Calculated properties

With HSE06, we obtain for strontium aluminum niobate (Fm-3m) a theoretical band gap of 4.5 eV.